compound & symmetry & method & result \\
\hline
Ge2 Pd3 Pt1 Si2 & Amm2 & MACE-MPA-0 (machine-learned potential) & unit cell volume (Z = 2) 240.9 Å³; volume per atom 15.05 Å³ \\
Fr2Na3Br5 & C2/m & HSE06 & unit cell volume (20 atoms) 738.0 Å³; volume per atom 36.90 Å³ \\
cubic double perovskite strontium chromium rhenium oxide & - & r²SCAN & unit cell volume 476.0 Å³; number of formula units Z 4 \\
Au4 La5 Li2 Y1 & I4mm & HSE06 & unit cell volume (24 atoms) 661.3 Å³ \\
Br6 Cs2 Rb1 W1 & Fm-3m & PBEsol & unit cell volume (40 atoms) 1468 Å³ \\
As1 C1 Na3 Ni1 O7 & P2_1/m & r²SCAN+U & unit cell volume (Z = 2) 310.7 Å³ \\
Ga1 Ir1 & Pnma & PBEsol & unit cell volume (8 atoms) 117.8 Å³; volume per atom 14.72 Å³ \\
N4 Ta2 Ti1 Zr1 & P3m1 & vdW-DF3-opt2 & unit cell volume 85.06 Å³; number of formula units Z 1 \\